Simulation summary

Task: estimate the DFT-r2SCAN result for Fe4RhPd4 [#139].
Answer: magnetization M 1.69 μB per atom

Q: What does DFT-r2SCAN give for Sr3LaAl3TaO12 [#65]?
A: The magnetization M is 0.04 μB per atom.

Task: estimate the HSE06+D3 result for TeSe2 [P-3m1].
Answer: magnetization M 0.00 μB per atom

Q: What does DFT-PBEsol give for CuFeSe2 [P-42m] (remark: in its own antiferromagnetic order)?
A: The magnetization M is 0.00 μB per atom.

Q: What does r²SCAN+U give for Li7FeO5F [#1]?
A: The magnetization M is 0.00 μB per atom.

Task: estimate the DFT-r2SCAN result for Ba2YRhO6 [#225].
Answer: magnetization M 0.20 μB per atom

Task: estimate the r²SCAN+rVV10 result for Na2CeAcTe4 [P2/m].
Answer: magnetization M 0.00 μB per atom

Task: estimate the r²SCAN+rVV10 result for Y3AsSe3 [#71].
Answer: magnetization M 0.00 μB per atom

Task: estimate the r²SCAN+U+rVV10 result for FePtCl6·6H2O [#2].
Answer: magnetization M 0.15 μB per atom

Q: What does N12 give for CrNiSe2 [#162] (remark: not the ground state)?
A: The magnetization M is 0.59 μB per atom.

Q: What does DFT-r2SCAN give for UNi4Zn [#216]?
A: The magnetization M is 0.00 μB per atom.

Q: What does BLYP give for HfCo2Au [P4/mmm]?
A: The magnetization M is 0.22 μB per atom.

Task: estimate the r²SCAN+U result for Li2MoO3 [C2/m].
Answer: magnetization M 0.00 μB per atom

Task: estimate the DFT-r2SCAN result for Cs2GaAlSe3S [#15].
Answer: magnetization M 0.00 μB per atom

Task: estimate the DFT-r2SCAN result for CaAg2WS4 [#44].
Answer: magnetization M 0.00 μB per atom

Q: What does DFT-PBEsol give for Mg3AlHfTi3N8 [#166]?
A: The magnetization M is 0.00 μB per atom.

When CrAs (zincblende, F-43m) is measured, the saturation moment per atom is 1.5 μB (film, 300 K, epitaxial on GaAs(001), field in plane, SQUID magnetometry).
Q: What does BLYP give for MnP-type CrAs (remark: in its own antiferromagnetic order)?
A: The magnetization M is 0.00 μB per atom.

Q: What does r²SCAN+rVV10 give for AgCuS [Cmcm]?
A: The magnetization M is 0.00 μB per atom.

Q: What does DFT-r2SCAN give for Ba2YbBiO6 [R-3]?
A: The magnetization M is 0.00 μB per atom.

Q: What does vdW-DF3-opt2 give for KTa2RuTe3 [#11]?
A: The magnetization M is 0.00 μB per atom.

Q: What does r²SCAN+rVV10 give for AgSi3As5 [C2221]?
A: The magnetization M is 0.00 μB per atom.

Q: What does r²SCAN+SOC give for HfCrRuAl [#216]?
A: The magnetization M is 0.75 μB per atom.

Task: estimate the DFT-HSE06 result for CdBe3S4 [#160].
Answer: magnetization M 0.00 μB per atom

Task: estimate the r²SCAN+U result for FePtSbO6 [#163].
Answer: magnetization M 0.00 μB per atom